Calculated properties

Q: What does DFT (PBE) give for orthorhombic Er₆Ni₂Sn (space group No. 71)?
A: The unit cell volume is 887.0 Å³ and the number of atoms in the cell is 36.

Task: estimate the HSE06+D3 result for orthorhombic PdSeS (space group No. 19).
Answer: unit cell volume (12 atoms) 235.8 Å³

Q: What does r²SCAN+rVV10 give for orthorhombic Pr₅Ge₂Te₂ (space group No. 64)?
A: The cell volume is 1055 Å³, the number of formula units Z is 4 and the volume per atom is 29.30 Å³.

Q: What does DFT (PBE) give for monoclinic HfTaWC₃ (space group No. 15)?
A: The unit cell volume (Z = 4) is 271.8 Å³.

Task: estimate the r2SCAN meta-GGA result for MoCu3 (space group Fm-3m).
Answer: unit cell volume (16 atoms) 201.2 Å³

Task: estimate the r²SCAN+rVV10 result for orthorhombic SO₂Cl₂ (space group No. 43).
Answer: cell volume V (Z = 8) 828.4 Å³

Task: estimate the PBE+D3(BJ) result for rhombohedral GaAlNSb (space group No. 160).
Answer: unit cell volume (hexagonal axes) 213.9 Å³ and number of atoms in the cell 12

Task: estimate the MEAM (force field) result for NiCu4 (space group C2/m).
Answer: unit cell volume 116.1 Å³ and number of formula units Z 2

Task: estimate the HSE06 hybrid DFT result for monoclinic Na₃Mg₂BiO₆ (space group No. 12).
Answer: unit cell volume 276.1 Å³ and number of formula units Z 2

Q: What does r²SCAN+rVV10 give for La2Zn2AsSbO2 (space group P4mm)?
A: The conventional cell volume is 159.3 Å³ and the number of formula units Z is 1.

Q: What does DFT (PBE) give for monoclinic In₂AlAsTe₃ (space group No. 6)?
A: The unit cell volume (Z = 1) is 235.3 Å³.

Task: estimate the DFT (PBEsol) result for orthorhombic AlBP₂ (space group No. 31).
Answer: unit-cell volume (Z = 2) 124.2 Å³